DFT results

DFT-r2SCAN predicts that AlZn (#166) has a superconducting energy gap of 0.074 meV, a London magnetic penetration depth of 23 nm, a superconducting coherence length of 2900 nm, a renormalized Sommerfeld coefficient γ_0(1 + λ_ep) of 2.0 mJ/(K² mol of formula units), a spin-summed density of states at the Fermi energy of 0.29 per eV per atom and a Drude plasma frequency of 10.4 eV.

HSE06+SOC gives Bi4Te5Se (#12) a σ_3/τ (undoped, 300 K) of 2.7 ×10¹⁸ per Ω m s, a σ_3/τ (undoped, 600 K) of 3.4 ×10¹⁸ per Ω m s and a σ_3/τ (undoped, 900 K) of 4.4 ×10¹⁸ per Ω m s.

DFT-r2SCAN gives BaAu3 (R-3m) a worst-axis resistivity scaling figure of merit ρ_0 × λ of 83.1 ×10⁻¹⁶ Ω m².

PET-MAD-S 1.6 (machine-learned potential) predicts that Sn2Ag5 (#2) (-1.6% biaxial strain in the (010) plane) has a cell volume per atom of 19.3 Å³ per atom.

DFT-r2SCAN predicts that Sn3Sc2 (#43) (remark: metallic, and in good metals electrons carry most of the heat) has a ratio of bulk to shear moduli (K/G) of 3.40, a longitudinal elastic wave velocity (v_l) of 3.92 km/s, a v_t of 1.80 km/s, an average elastic wave velocity v_m of 2.03 km/s, a T_D of 212 K and a lower limit of lattice thermal conductivity of 0.51 W/m·K.

r2SCAN+rVV10 gives PaYSr2P4 (#10) a mean Bader atomic volume of strontium of 19.1 Å3, a mean Bader atomic volume of yttrium of 15.4 Å3, a mean Bader atomic volume of protactinium of 20.5 Å3 and a mean Bader atomic volume of phosphorus of 32.7 Å3.

DFT-r2SCAN predicts that CoNb2Si2 (#12) has an elastic stiffness C46 of 1.5 GPa.

r2SCAN+rVV10 predicts that Cs2SCl4 (#139) has a m_e* in the ab plane of 0.70 m_e.

DFT-HSE06 gives neutral Ag on the Zr site (Ag_Zr) (14-fold site) in AgPtZr4 (#123) (24-atom cell) a density of states within about 0.4 eV of the Fermi energy of 0.584 states/eV per atom.

DFT-r2SCAN gives Zn4NbZr5 (#123) an interband contribution to ε_2 at 0.5 eV of 56, an interband contribution to ε_2 at 0.75 eV of 42, an interband contribution to ε_2 at 1 eV of 37, an interband contribution to ε_2 at 1.25 eV of 26, an interband contribution to ε_2 at 1.5 eV of 21 and an interband contribution to ε_2 at 2 eV of 22.

DFT-r2SCAN gives U2SbN2 (#139) a Re(ε) at 633 nm of 11 and an imaginary part of the dielectric function at 633 nm of 13.

DFT-r2SCAN gives Ni2MgO3 (#164) an avg. spin mag. moment per Ni (own + induced) of 1.91 Bohr magnetons.

DFT-r2SCAN predicts that TiTl2Ge3O9 (#176) has a d_NN(Ge–O) of 1.73 Å, a d_NN(Ti–O) of 1.96 Å and a d_NN(Tl–O) of 2.83 Å.

r2SCAN+U shifted to the HSE06 gap gives CoYF6 (#5) an E_onset (direct absorption, α = 1/μm) of 4.23 eV, a computed offset of the absorption onset above the band gap of 0.08 eV, an E_onset (direct absorption, α = 10/μm) of 5.09 eV, an α_direct at λ = 589 nm of 0.00 per μm and an ideal solar cell efficiency for a 0.5 μm thick absorber with direct absorption only of 0.0 %.

r2SCAN+rVV10 gives Zr3SbS8 (#166) a reflectivity at 450 nm of 30 %, a reflectivity at 550 nm of 34 %, a reflectivity at 633 nm of 32 % and a reflectivity at 650 nm of 32 %.

DFT-r2SCAN gives TiAuGaAl (Pmmm) a DOS(E_F) (with SOC) of 0.47 per eV per atom.

r2SCAN+SOC gives p-type conduction in lapieite (NiCuSbS3) (remark: The undoped crystal's own electrons and holes change the coefficient by 10 μV/K or more up to 10¹⁹ per cm³ at 600 K and up to 10²⁰ at 900 K, and the second set's often at heavier doping and lower temperature too. Those values hang on the gap, and on giving electrons and holes the same relaxation time. r2SCAN usually makes a gap too narrow) a peak thermoelectric power factor per relaxation time at room temperature of 14 ×10¹⁰ W/(m K² s), a peak thermoelectric power factor per relaxation time at 600 K of 29 ×10¹⁰ W/(m K² s) and a peak thermoelectric power factor per relaxation time at 900 K of 34 ×10¹⁰ W/(m K² s).

r2SCAN+SOC gives anti-NiAs-type rhodium monoboride (remark: The undoped crystal's own electrons and holes change the coefficient by 10 μV/K or more up to 10²¹ per cm³ at 300 K, up to 10²¹ at 600 K and up to 10²¹ at 900 K, and the second set's often at heavier doping and lower temperature too. Those values hang on the overlap, and on giving electrons and holes the same relaxation time. r2SCAN can close a real gap. HSE06 gives these bands no gap) a thermopower S (undoped, T = 300 K) of 0 μV/K, a thermopower S (undoped, T = 600 K) of 0 μV/K and a thermopower S (undoped, T = 900 K) of 0 μV/K.

DFT-HSE06 predicts that Cs4AcO4 (C2/m) has a computed minimum direct band gap of 1.00 eV.

DFT-r2SCAN predicts that Sr2CuP2 (C2/m) has a σ_abs/V for a small spherical nanoparticle in water at λ = 400–700 nm of 9.7 μm²/μm³ and a σ_abs/V for a small spherical nanoparticle in water at λ = 700–1350 nm of 1.6 μm²/μm³.

DFT-HSE06 gives the MoScF6 (110) surface (#225) (terminated by half a layer of F, with ScMoF2 beneath, from the bulk band edges) an E_vac − E_VBM of 7.94 eV.

r2SCAN+rVV10 predicts that Sn3MoAs6 (#4) has a density ρ of 6.69 g/cc, an energy relative to competing phases of 84 meV per atom, a cohesive energy E_c of 3.54 eV per atom and a total density of states (TDOS) at E_F of 0.26 per eV per atom.

DFT-r2SCAN gives a-Si0.39La0.31Zr0.3O1.845 (remark: a learned potential made the glass) a total dielectric constant (electronic + ionic) of 15.253.

r2SCAN+U+rVV10 predicts that VTlI3 (#15) has a net spin moment of 0.00 μB/atom.